At the PBEsol+DMFT level, Co5Fe2 in C2/m shows an electronic specific-heat coefficient γ of 85.61 mJ/(mol K²).